Calculated properties

Nb6TaMo (space group #63) / DFT-PBEsol / cell volume V: 549.1 Å³ / number of formula units Z: 4